First-principles data

r2SCAN+rVV10 with HSE06 band edges predicts that a substitutional chlorine impurity at the oxygen site in CaB$_5$O$_8$(OH)·H$_2$O (P2$_1$/c, No. 14) (4e site at (0.47, 0.59, 0.74), most favorable growth conditions for the defect) has a formation energy at the VBM for charge state +1 of -1.20 eV and a formation energy at the VBM for charge state -1 of 7.89 eV. DD-RSH-CAM predicts that the selenium vacancy in HgGa$_4$P$_4$Se (R3m, No. 160) (remark: further charges may be stable) has an E(0/2+) - E$_{VBM}$ of 0.15 eV, an E$_{CBM}$ - E(0/2+) of 1.60 eV, an E(2-/0) - E$_{VBM}$ of 1.18 eV and an E$_{CBM}$ - E(2-/0) of 0.57 eV. r2SCAN meta-GGA predicts that a substitutional silver impurity at the palladium site (next to 4 Pd and 8 Pt) in IrPt$_4$Pd$_3$ (C2/m, No. 12) (1 in every 12 substituted) has a density of electronic states g(E) within roughly 0.4 eV on either side of the Fermi level of 1.340 states/eV per atom. r2SCAN+rVV10 predicts that C$_8$H$_8$CdN$_6$S$_2$ (P2$_1$/c, No. 14) has an electric field gradient (EFG) V$_{zz}$ at cadmium nuclei of 13.3 ×10²¹ V/m², a η$_Q$(Cd) of 0.84, an electric field gradient (EFG) V$_{zz}$ at sulfur nuclei of 21.1 ×10²¹ V/m², a η$_Q$(S) of 0.14, a magnitude of C$_Q$(S) of 35.4 MHz and a highest S NQR frequency of 17.8 MHz. r2SCAN meta-GGA gives InAl2N3 (P63mc) a cell volume per atom of 12.1 Å³/atom. r2SCAN+rVV10 predicts that ZnGa2Te2Se2 (C2) has a G-modulus of 24.9 GPa, a Young's modulus of elasticity of 62.4 GPa, a Poisson's ratio (μ) of 0.25, a mass per unit volume of 5.43 g/cc, a hydrostatic bulk modulus of 41.8 GPa and a universal elastic anisotropy index of 0.88. r2SCAN meta-GGA predicts that Ca$_2$La$_3$Sb$_3$O$_{14}$ (R-3m, No. 166) (remark: without LO-TO splitting) has a highest optical phonon frequency at Γ of 741 cm-1. r2SCAN meta-GGA predicts that the (001) face of LaVC$_2$ (Pnma, No. 62) has a work function Φ of 3.67 eV. r2SCAN meta-GGA gives YMgAg2 (Fm-3m) a real part of the relative permittivity at 633 nm of -8.1 and an imaginary dielectric function ε$_2$(633 nm) of 5.3. HSE06 hybrid DFT gives CsVCl$_{14}$ (C2, No. 5) a maximum absolute local magnetic moment on V (atomic-sphere integration) of 0.79 μ_B and a maximum absolute local magnetic moment on Cl (atomic-sphere integration) of 0.14 μ_B. GGA-PBEsol predicts that Sr$_2$SiF$_8$ (C2/m, No. 12) has a cell volume per atom of 14.1 Å³/atom. r2SCAN meta-GGA gives corundum-type Lu$_2$S$_3$ a bulk modulus K of 82 GPa. r2SCAN+rVV10 predicts that K$_7$O$_2$Br$_3$ (I4/mmm, No. 139) has an electric field gradient (EFG) V$_{zz}$ at oxygen nuclei of 0.63 ×10²¹ V/m², a η$_Q$(O) of 0.00, a magnitude of C$_Q$(O) of 0.388 MHz and a highest O NQR frequency of 0.116 MHz. r2SCAN meta-GGA predicts that MnPdCu$_6$ (Fm-3m, No. 225) has a cell volume per atom of 12.4 Å³/atom. r2SCAN meta-GGA gives GdPd$_2$Ge (Pnma, No. 62) an electric field gradient (EFG) V$_{zz}$ at gadolinium nuclei of 7.75 ×10²¹ V/m², a η$_Q$(Gd) of 0.75, a magnitude of C$_Q$(Gd) of 238 MHz, a highest Gd NQR frequency of 130 MHz, an electric field gradient (EFG) V$_{zz}$ at palladium nuclei of -6.01 ×10²¹ V/m² and a η$_Q$(Pd) of 0.60. r2SCAN meta-GGA predicts that β-La$_2$WO$_6$ has a hydrostatic pressure coefficient of the energy gap of 2.7 meV/GPa, a theoretical volumetric deformation potential of the energy gap of -0.34 eV, a theoretical volume deformation potential of the minimum direct band gap of -0.55 eV and a hydrostatic bulk modulus of 128 GPa.